{"formula": "LaCeBr₅", "sg": "P2₁/m", "xc": "r²SCAN+U", "electron density of states mass [m_e]": 11, "effective density of conduction states at 300 K [per cm³]": 9.4e+20, "distance to the next conduction band of its spin [eV]": 0.00, "distance to the conduction bottom of the other spin [eV]": 0.08, "hole mass [m_e]": 4.2, "hole density of states mass [m_e]": 3.0}
{"formula": "RuCuBi₂O₆", "sg": "R3", "xc": "PET-OMat-S (machine-learned potential)", "remark": "not the ground state", "lowest optical phonon at the zone centre (negative if imaginary) [cm⁻¹]": 84.54}
{"formula": "AcCrRuO6", "sg": "C2", "xc": "DFT-HSE06", "calculated least direct gap [eV]": 2.31}
{"formula": "Mn₃Cr₂Sn(PO₄)₆", "sg": "P1", "xc": "r²SCAN+U", "energy above hull [meV/atom]": 95, "density [g/cm³]": 3.68, "formation energy with spin-orbit coupling [eV/atom]": -2.290}
{"formula": "Zn4SeS3", "sg": "R3m", "case": "interstitial Se", "xc": "r²SCAN with HSE06 band edges", "unpaired electrons (charge +2)": 0.00, "unpaired electrons (charge +1)": 1, "unpaired electrons (charge 0)": 0.00}
{"formula": "TlHgAuS₂", "sg": "P2/c", "xc": "r²SCAN+rVV10 shifted to the HSE06 gap", "refractive index at long wavelengths": 3.00, "electronic permittivity": 9.02, "refractive index at 589 nm": 3.61, "birefringence at long wavelengths": 0.303, "birefringence at 589 nm": 0.767, "onset of direct absorption at 1 per μm [eV]": 1.62}
{"formula": "Sr₂AgGe₂Si", "sg": "Fmmm", "xc": "DFT-r2SCAN", "shear modulus [GPa]": 41.9, "Young's modulus [GPa]": 101, "Poisson ratio": 0.20, "density [g/cm³]": 5.10, "hydrostatic bulk modulus [GPa]": 54.3, "universal anisotropy index": 0.50}
{"formula": "Si₀.₃₈Sc₀.₂₇Ta₀.₂₇Al₀.₀₈O₁.₃₅₄N₀.₄₀₄ glass", "xc": "DFT-HSE06", "remark": "a learned potential made the glass", "calculated gap with tail states [eV]": 3.744}
{"formula": "Y₃InO", "sg": "Pm3̄m", "xc": "mBEEF", "formation energy [eV/atom]": -1.56}
{"formula": "MnSnS₄", "sg": "P2/m", "xc": "r²SCAN+rVV10", "elastic constant (C46) [GPa]": -1.7}
{"formula": "Sc₂Fe₃Ge₂Si₃", "sg": "P4/mnc", "xc": "DFT-r2SCAN", "remark": "the magnetic order is undecided", "net magnetic moment [μB/atom]": 0.00}
{"formula": "rutile SnO₂", "case": "Al-Al pair (Al_Sn–Al_Sn)", "xc": "PBE0", "transition level above valence band (+1/0) [eV]": 0.75, "transition level above valence band (0/-1) [eV]": 1.04, "transition level above valence band (-1/-2) [eV]": 1.95}
{"formula": "TaMo₃ReS₁₀", "sg": "Cm", "case": "sheet, thickness 1 layer", "xc": "r²SCAN+D3(BJ)", "cleavage energy [J/m2]": 0.45}
{"formula": "P₂S₃", "sg": "P2₁/c", "xc": "rVV10", "lowest optical phonon at the zone centre (negative if imaginary) [cm⁻¹]": 19.60}
{"formula": "Co₃Ni₄B₃(0001) surface", "sg": "P6₃mc", "xc": "DFT-PBEsol", "surface energy [J/m2]": 2.75}
{"formula": "Li₂GeO₃", "sg": "Cmc2₁", "case": "substitutional Al impurity at the Ge site", "xc": "r²SCAN with HSE06 band edges", "zero phonon line (electron capture at charge 0) [eV]": 3.86, "relaxation energy (electron capture at charge 0) [eV]": 0.97, "mean phonon energy (electron capture at charge 0) [meV]": 71, "lower bound on the Huang Rhys factor (electron capture at charge 0)": 13.7, "classical barrier to nonradiative capture (electron capture at charge 0) [eV]": 2.15, "emission peak if radiative (electron capture at charge 0) [eV]": 2.89}
{"formula": "HfV2O7", "sg": "Pa-3", "case": "interstitial H, in the growth that favours it most", "xc": "r²SCAN with HSE06 band edges", "formation energy with Fermi level at valence band top (charge +1) [eV]": -2.38, "formation energy with Fermi level at valence band top (charge 0) [eV]": 0.96, "formation energy with Fermi level at valence band top (charge -1) [eV]": 5.88}
{"formula": "Ni₃B", "sg": "Pnma", "xc": "r²SCAN+rVV10", "formation energy [eV/atom]": -0.25, "experimental value": "formation enthalpy -88.9 kJ/mol (orthorhombic, 298 K)"}
{"formula": "Cu₂MnTe₄", "sg": "Imma", "xc": "DFT-r2SCAN", "sizes of spin moments (with spin-orbit coupling, Mn) [μB]": 3.73, "net spin moment (with spin-orbit coupling) [μB per formula unit]": 3.08}
{"formula": "orthorhombic FeSe₂(101) on top of cubic ZnGa₂O₄(100)", "xc": "r²SCAN+rVV10", "shortest distance across [Å]": 1.94, "interface dipole [eV]": -0.48}
{"formula": "ScNb₃C₄", "sg": "Cmmm", "xc": "DFT-r2SCAN", "permittivity at 633 nm (ε1)": 6.1, "permittivity at 633 nm (ε2)": 8.7}
{"formula": "amorphous C61B39 at 3.122 g/cm³", "xc": "r²SCAN+rVV10", "remark": "a learned potential made the glass; the glass is under strong stress", "harmonic heat capacity (100 K) [J/(g K)]": 0.0844, "harmonic heat capacity (150 K) [J/(g K)]": 0.228, "harmonic heat capacity (200 K) [J/(g K)]": 0.411, "harmonic heat capacity (250 K) [J/(g K)]": 0.606, "harmonic heat capacity (300 K) [J/(g K)]": 0.796, "harmonic heat capacity (400 K) [J/(g K)]": 1.12}
{"formula": "BaAuGa", "sg": "P213", "xc": "DFT-r2SCAN", "vibrational free energy (50 K) [meV/atom]": 17, "vibrational free energy (100 K) [meV/atom]": 8, "vibrational free energy (200 K) [meV/atom]": -24, "vibrational free energy (298 K) [meV/atom]": -67, "vibrational free energy (600 K) [meV/atom]": -245, "vibrational free energy (1000 K) [meV/atom]": -541}
{"formula": "UPTe", "sg": "I4/mmm", "xc": "DFT-HSE06", "calculated band gap [eV]": 0.00}